Simulation summary

Task: estimate the r²SCANh result for La3B2N4 (space group Immm).
Answer: mass per unit volume 6.43 g cm⁻³ and ΔE vs. competing phases -15 meV atom⁻¹
Measurements on La3B2N4 (Immm) find a density of 6.42 g/cm³ (orthorhombic, calculated from X-ray cell, X-ray diffraction).

Task: estimate the r2SCAN result for Al2CoThP (space group I4mm, no. 107).
Answer: mass per unit volume 7.19 g cm⁻³, E_coh 5.05 eV per atom and density of states at the Fermi level 0.35 per eV per atom

Task: estimate the PBE result for Ti3InN (space group Pm-3m).
Answer: mass per unit volume 6.11 g cm⁻³, ΔE vs. competing phases 9 meV atom⁻¹, E_coh 5.55 eV per atom and density of states at the Fermi level 0.98 per eV per atom
In experiments on it, the density is 6.15 g/cm³ (cubic, X-ray density).

Task: estimate the r2SCAN result for scandium tantalate (space group P-1, no. 2).
Answer: mass per unit volume 7.36 g cm⁻³, ΔE vs. competing phases 15 meV atom⁻¹ and E_coh 7.36 eV per atom